{"compound": "Pb3HfTi2O9", "space_group": "#99", "method": "MACE-MPA-0 (machine-learned potential)", "volume of the unit cell (Z = 1) [Å³]": 216.3, "volume per atom [Å³]": 14.42}
{"compound": "Zn4S3Se", "space_group": "#156", "method": "Stillinger-Weber (force field)", "unit cell volume [Å³]": 164.8, "number of atoms in the cell": 8, "volume per atom [Å³]": 20.60}
{"compound": "Mg6Pd", "space_group": "#63", "method": "r2SCAN meta-GGA", "volume of the conventional unit cell (28 atoms) [Å³]": 579.0}
{"compound": "Ca2ZnSn", "space_group": "#38", "method": "DFT-LDA", "remark": "doubtful: it relaxed to a cell whose proportions differ from the given one's by over 8%", "unit cell volume [Å³]": 205.7, "number of atoms in the cell": 8}
{"compound": "Hg3In2Se6", "space_group": "#146", "method": "HSE06 hybrid DFT", "volume of the unit cell (hexagonal axes, 33 atoms) [Å³]": 989.3}
{"compound": "CrSnF7", "space_group": "#15", "method": "r2SCAN+U+rVV10", "cell volume V (Z = 4) [Å³]": 423.4, "volume per atom [Å³]": 11.76}
{"compound": "NaBaIrH6", "space_group": "#216", "method": "r2SCAN meta-GGA", "cell volume (Z = 4) [Å³]": 472.5, "volume per atom [Å³]": 13.12}
{"compound": "sodium niobate", "space_group": "#160", "method": "PET-OMat-S (machine-learned potential)", "conventional cell volume (hexagonal axes) [Å³]": 196.2, "number of formula units Z": 3}